Computed values

monoclinic Sm₂Ho₃Si₄ (space group P2₁/c, No. 14) / r²SCAN (remark: 4f moments left out; the magnetic order is undecided) / magnetic moment per formula unit 0.93 μB
orthorhombic RuMoF₆ (space group Imma, No. 74) / r²SCAN+U / net magnetisation 0.00 μB per formula unit
tetragonal Sr₂PdAuN (space group P4/mmm, No. 123) / r²SCAN / net magnetisation 0.00 μB per formula unit
orthorhombic Ti₂₀S₂₁ (space group Pmm2, No. 25) / r²SCAN+D3 / total spin moment 0.00 μB/formula unit
Ge2Se3 (space group R-3m) / r²SCAN / net moment per formula unit 0.00 μB
WN2 (space group P-6m2) / PBEsol / net moment 0.00 μB/formula unit
orthorhombic AlIrCl₆ (space group Fdd2, No. 43) / r²SCAN+rVV10 / magnetic moment per formula unit 0.00 μB
tetragonal BaAu₂O₄ (space group I4₁/a, No. 88) / r²SCAN+U / net magnetic moment 0.00 μB/formula unit
orthorhombic platinic oxide (space group Pbcn, No. 60) / HSE06+D3 / total spin moment 0.00 μB/formula unit
monoclinic chromium sesquiselenide (space group C2/m, No. 12) / r²SCAN / magnetic moment 6.0 μB/formula unit
monoclinic Ag₂MgMnO₄ (space group P2/m, No. 10) / r²SCAN / magnetic moment 0.00 μB/formula unit
trigonal Ba₃Sr₈Ca (space group P-31m, No. 162) / r²SCAN / net magnetic moment 0.00 μB per formula unit
Ba2LaRuS2O4 (space group I4/mmm) / HISS (remark: not the ground state) / net moment 3.0 μB/formula unit
tetragonal Mg₂VF₈ (space group I-42m, No. 121) / r²SCAN (remark: another spin order may be lower) / total spin moment 1.0 μB/formula unit
rhombohedral HgGa₄P₄Se (space group R3m, No. 160) / HSE06 / magnetic moment per formula unit 0.00 μB
tetragonal BaRuP (space group P4/nmm, No. 129) / r²SCAN+rVV10 / total spin moment 0.11 μB/formula unit
monoclinic Sc₉W₁₁Ge₄Si₁₂ (space group Pm, No. 6) / r²SCAN / net magnetic moment 0.00 μB/formula unit
hexagonal Hf₂ZrO₃ (space group P-62m, No. 189) / r²SCAN / magnetic moment 0.00 μB/formula unit
tetragonal TiMnRh₂ (space group P4/mmm, No. 123) / r²SCAN (remark: the magnetic order is undecided) / magnetic moment per formula unit 0.00 μB
Fe7Co (space group Im-3m) / LAK / total magnetization per formula unit 21.23 μ_B
CaDyNi4P4 (space group P4/mmm) / r²SCAN (remark: 4f moments left out) / net moment 0.00 μB/formula unit
monoclinic Rb₂PaF₇ (space group C2/c, No. 15) / r²SCAN+rVV10 / total spin moment per formula unit 0.00 μB
orthorhombic Ba₄B₂ON₄ (space group Cmce, No. 64) / r²SCAN / magnetic moment 0.00 μB per formula unit
trigonal RbPa₃O₈ (space group P-3m1, No. 164) / r²SCAN+rVV10 / total magnetic moment 0.00 μB/formula unit
hexagonal CsLi₂Sb (space group P6₃/mmc, No. 194) / r²SCAN / magnetic moment per formula unit 0.00 μB
trigonal CrFe₃Si₂ (space group P-3m1, No. 164) / r²SCAN / magnetic moment 0.00 μB per formula unit
SrAlO2F (space group P31c) / r²SCAN / magnetic moment 0.00 μB/formula unit
Mg3B2N4 (space group I213) / HSE06 / total spin moment 0.00 μB per formula unit
cubic rubidium trichlorostannate (space group P2₁3, No. 198) / r²SCAN / total magnetization per formula unit 0.00 μ_B
ScMgIn4 (space group P4/mmm) / PBE / total spin moment 0.00 μB per formula unit
orthorhombic MoCoNi₂ (space group Pmmn, No. 59) / r²SCAN / total spin moment per formula unit 0.00 μB
trigonal Hg₃As₂S₆ (space group P-3, No. 147) / r²SCAN+rVV10 / magnetic moment per formula unit 0.00 μB